Computed values

Within optB88-vdW, tetragonal Co2Ni2GeSi (space group P4mm, No. 99) (cell parameters taken from Pd2Ni2GeSi) is found to have a DOS within ~0.2 eV of EF of 1.336 states/eV per atom, a spin polarisation in the vicinity of the Fermi level of -72.49 % and a largest local magnetic moment (spin contribution) of 0.868 μB. BaAu2SnBi (space group I-4m2) was studied in r²SCAN+rVV10, where its bulk modulus B0 equals 67 GPa. Within HSE06 with spin–orbit coupling, valence-band holes in orthorhombic SiO2 (space group C222_1, No. 20) is found to have a thermopower at 300 K for a doping level of 1e+18 cm⁻³ of 696 uV/K, a thermopower at 300 K for a doping level of 1e+19 cm⁻³ of 498 uV/K, a thermopower at 300 K for a doping level of 1e+20 cm⁻³ of 299 uV/K and a thermopower at 300 K for a doping level of 1e+21 cm⁻³ of 110 uV/K. Within SevenNet-l3i5 (machine-learned potential), monoclinic PdIr2Si2 (space group C2/m, No. 12) is found to have a cell volume per atom of 15.1 Å³/atom. hexagonal Al2CN2O2 (space group P6_3/mmc, No. 194) was studied in SevenNet-l3i5 (machine-learned potential), where its lowest q = 0 optical phonon frequency ν_opt (minus sign if imaginary) equals 32.18 cm-1. monoclinic Zn2Sn2SbAs3 (space group C2, No. 5) was studied in r²SCAN+rVV10, where its bulk modulus B0 equals 60 GPa. monoclinic Na2Mn(CO3)(PO4) (space group P2_1/m, No. 11) was studied in r²SCAN+U shifted to the HSE06 gap, where its calculated onset energy in excess of the band gap Eg equals 0.34 eV, its threshold energy for direct absorption of 10 per micrometer equals 2.70 eV, its optical absorption coefficient for vertical transitions at a wavelength of 589 nm equals 0.00 per μm and its ideal solar cell efficiency for a 0.5 μm thick absorber with direct absorption only equals 6.5 %. Within PET-MAD-S 1.6+D3(BJ) (machine-learned potential), monoclinic CsH2As (space group C2, No. 5) is found to have a lowest q = 0 optical phonon frequency ν_opt (minus sign if imaginary) of 59.76 cm-1. Within r²SCAN, monoclinic BaCrN3 (space group P2_1/m, No. 11) is found to have a bulk modulus B0 of 88 GPa. Ba2Sb2As (space group Immm) was studied in r²SCAN+rVV10, where its per-atom electron population of the occupied Ba(5p) states equals 6.0, its occupied Ba 5p band center relative to the Fermi level equals -13.64 eV, its per-atom electron population of the occupied Sb(5s) states equals 1.8, its occupied Sb 5s band center relative to the Fermi level equals -8.74 eV, its per-atom electron population of the occupied Sb(5p) states equals 4.1 and its occupied Sb 5p band center relative to the Fermi level equals -2.03 eV. Within HSE06 with spin–orbit coupling, orthorhombic NaCdSb (space group Pnma, No. 62) is found to have a S (undoped, 300 K) of -392 uV/K, a S (undoped, 600 K) of -268 uV/K and a S (undoped, 900 K) of -202 uV/K. hexagonal SrGa2P2 (space group P6_3/mmc, No. 194) (T/K = 600) was studied in r²SCAN, where its phonon thermal conductivity in the a direction inside one 100 nm grain equals 3.9 W/(m K), its b-axis κph within one 100 nm crystallite equals 3.9 W/(m K) and its c-axis κph within one 100 nm crystallite equals 2.6 W/(m K). A substitutionally disordered alloy of Zn0.629Pb0.371Se (space group F-43m, No. 216) was studied in r²SCAN (remark: The cell didn't keep the structure that is given, since its atoms moved up to 1.5 Å from their sites and it was strained by 8%, so its values are those of a distorted form), where its cell volume per atom equals 26.7 Å³/atom. Within HSE06 with spin–orbit coupling, grumiplucite (Bi2HgS4) (space group C2/m) is found to have an intrinsic electron or hole concentration at 900 K of 1.9e+16 per cm³. A (10-11)-oriented surface of rhombohedral Ba3V2Se8 (space group R-3m, No. 166) (outermost layer half a layer of Ba, subsurface BaSe) was studied in r²SCAN+rVV10, where its surface energy σ equals 0.38 J m-2. Within PBEsol, cubic ScCu4In (space group F-43m, No. 216) is found to have a lowest q = 0 optical phonon frequency ν_opt (minus sign if imaginary) of 104.6 cm-1. Within r²SCAN, orthorhombic Nb3As2P (space group Imm2, No. 44) is found to have a lattice constant a of 3.428 Å, a lattice parameter b of 10.22 Å, a c lattice constant of 11.67 Å, a calculated density of 7.464 g/cm^3, an avg. NN distance rNN of 2.572 Å and a minimum nearest-neighbour distance of 2.539 Å. Within PBEsol, the (100) surface of Pd2Zn5 (space group P4/mbm) (13.1 Å film) is found to have a DOS within ~0.2 eV of EF of 0.369 states/eV per atom. ZrMoAl6 (space group P4/mmm) was studied in r²SCAN, where its DOS within ~0.2 eV of EF equals 0.300 states/eV per atom. Within r²SCAN, electron self-trapping in monoclinic CuInW2O8 (space group C2/c, No. 15) (remark: no self-trapped carrier was found) is found to have a stabilisation energy of the self-trapped state of 0.00 eV. N_O in monoclinic Ag6W3O8(TeO3)4 (space group C2/c, No. 15) (Wyckoff position 8f (0.23, 0.41, 0.45), chemical potentials set by the host's decomposition products) was studied in r²SCAN with HSE06 band edges, where its formation energy ΔEf with the Fermi level at the center of the bandgap equals 3.48 eV. Within rVV10, a 2D sheet of monoclinic HfTeSe4 (space group C2/m, No. 12) (3 layers thick) is found to have a cleavage energy of 0.40 J m-2. cubic LaTe(100)/tetragonal Cu2ZnGeSe4(001) was studied in r²SCAN+rVV10 (remark: this method failed a lab check: work of separation), where its ideal work of separation (W_sep) equals 1.49 J m-2. Within r²SCAN+rVV10, trigonal Zr2InPbC (space group P-3m1, No. 164) is found to have a magnetic moment of 0.00 Bohr magnetons per atom.